Computed values

PBEsol predicts that KLi₂Ag₃O₆ [C2/m, monoclinic] has a cell volume (Z = 4) of 635.9 Å³.
PBEsol+D3(BJ) predicts that Cs₂NaAlCl₆ [Fm3̄m, cubic] has a cell volume (40 atoms) of 1012 Å³.
r²SCAN predicts that CsNbCl₃ [P6₃/mmc, hexagonal] (remark: doubtful: the cells may be in different spin or electronic states, so their differences needn't come from the stated change) has a cell volume (10 atoms) of 277.8 Å³.
r²SCAN gives Na2ZrF6 [P-31m] a cell volume (9 atoms) of 124.3 Å³.
r²SCAN gives PbMo₂O₆ [P4/mmm, tetragonal] a cell volume (Z = 1) of 118.3 Å³ and a volume per atom of 13.14 Å³.
PET-OMAD-S (machine-learned potential) predicts that SiSn [P3m1, trigonal] has a cell volume of 161.3 Å³ and a number of formula units Z of 3.
TPSS gives rock-salt ScS a cell volume of 141.5 Å³ and a number of formula units Z of 4.
r2SCAN+rVV10 gives CsAu₂AsSe₄ [I222, orthorhombic] a cell volume (Z = 2) of 493.8 Å³ and a volume per atom of 30.86 Å³.
optB88-vdW gives Zn5SSe2Te2 [R3m] a cell volume (hexagonal axes) of 774.3 Å³ and a number of atoms in the cell of 30.
PET-OMAD-S+D3(BJ) (machine-learned potential) gives Nb3TeCl7 [P-3m1] a cell volume of 480.9 Å³ and a number of formula units Z of 2.
r²SCAN gives Zr₂W₃Re [P4₃32, cubic] a cell volume (Z = 4) of 437.3 Å³ and a volume per atom of 18.22 Å³.
r²SCAN gives LuO [Fm3̄m, cubic] a cell volume of 102.7 Å³, a number of atoms in the cell of 8 and a volume per atom of 12.84 Å³.
PBEsol gives AgGa₂PTe₂ [I4̄m2, tetragonal] a cell volume (12 atoms) of 315.3 Å³.
r²SCAN predicts that TiW2O6 [P42/mnm] has a cell volume (Z = 2) of 195.7 Å³.
PBE predicts that vacancy-ordered double perovskite Cs₂SnI₆ has a cell volume of 1747 Å³ and a number of formula units Z of 4.
PBE0 gives Ba₃MgSi₂O₈ [P3̄m1, trigonal] a cell volume (Z = 1) of 198.5 Å³.
r²SCAN predicts that NbOCl₃·H₂O [P2₁/m, monoclinic] has a cell volume of 304.8 Å³, a number of atoms in the cell of 16 and a volume per atom of 19.05 Å³.
r2SCAN+rVV10 predicts that K8Li8Cd3S11 [I-4m2] has a cell volume (Z = 2) of 1313 Å³.
PBEsol gives Ta₂NbWO₈ [Imm2, orthorhombic] a cell volume of 276.3 Å³ and a number of atoms in the cell of 24.
PBE gives MgZnSe₂ [P6₃mc, hexagonal] a cell volume of 202.0 Å³ and a number of atoms in the cell of 8.
BLYP gives LiGaO₂ [I4₁/amd, tetragonal] a cell volume of 153.9 Å³ and a number of atoms in the cell of 16.
PBE gives Na₂Zn [I4/mcm, tetragonal] a cell volume of 327.4 Å³, a number of atoms in the cell of 12 and a volume per atom of 27.28 Å³.
r²SCAN gives WCo₂P₃ [P6̄m2, hexagonal] a cell volume (6 atoms) of 75.78 Å³.
r²SCAN gives Cu₅Au₄Al [P1̄, triclinic] a cell volume of 142.3 Å³ and a number of formula units Z of 1.
r²SCAN gives Y₄Te₃SeS₃ [C2, monoclinic] a cell volume (Z = 2) of 626.4 Å³ and a volume per atom of 28.47 Å³.
r2SCAN+rVV10 gives AgPS [I4̄, tetragonal] a cell volume (Z = 8) of 549.8 Å³ and a volume per atom of 22.91 Å³.
r²SCAN gives LiMnPo₂ [Pnnm, orthorhombic] a cell volume of 211.4 Å³ and a number of formula units Z of 2.
r2SCAN+rVV10 gives BaBiSb [P3m1, trigonal] a cell volume (3 atoms) of 113.0 Å³.
r²SCAN predicts that TaTi3V6W2 [R3m] has a cell volume (hexagonal axes, 36 atoms) of 552.0 Å³ and a volume per atom of 15.33 Å³.
HSE06 predicts that Ti₂CuB₂ [Cmmm, orthorhombic] has a cell volume (Z = 2) of 107.4 Å³.
PBEsol predicts that W₃Au [Fm3̄m, cubic] has a cell volume of 257.9 Å³ and a number of formula units Z of 4.
MACE-MPA-0 (machine-learned potential) gives Sn₃SiO₈ [Immm, orthorhombic] a cell volume of 273.1 Å³, a number of formula units Z of 2 and a volume per atom of 11.38 Å³.